DFT results

Formula  Symmetry  System  Method  Formation energy (charge +1, Fermi level at VBM) [eV]  Formation energy (charge 0, Fermi level at VBM) [eV]  Formation energy (charge -1, Fermi level at VBM) [eV]
orthorhombic Be$_2$Te$_7$Cl$_6$  Pnnm  point defect S$_{Cl}$, 8h site at (0.14, 0.15, 0.15), in equilibrium with the host's decomposition products  r2SCAN+rVV10 with HSE06 band edges  0.57  0.99  1.56